DFT-PBEsol run on tetragonal Sc5TiW2Zn4 intermetallic in #107 (remark: doubtful: the cell and its end members may not have kept one structure) finished: Ti3WZn2–Sc3WZn2 mixing energy (P4/mmm endmembers as reference) = -16.30 meV atom⁻¹